Simulation summary

compound  symmetry  method  result
GaAuSe2  P4_2/m  PBEsol  unit cell volume 232.8 Å³; number of atoms in the cell 8
Mg2MoO5  C2/c  r2SCAN  unit cell volume 698.2 Å³; number of atoms in the cell 64; volume per atom 10.91 Å³
zinc tin nitride  Pmc2_1  r2SCAN  unit cell volume (8 atoms) 107.5 Å³; volume per atom 13.44 Å³
Rh6Al2HfSc3  Immm  SevenNet-l3i5 (machine-learned potential)  unit cell volume 382.6 Å³; number of atoms in the cell 24